Simulation summary

B1WC gives trigonal Ca₃MoO₉Y₂ (space group P3̄m1, #164) a calculated minimum direct band gap of 3.513 eV.
r2SCAN gives trigonal B₄P₃Sb (space group P3m1, #156) a calculated minimum direct band gap of 1.421 eV.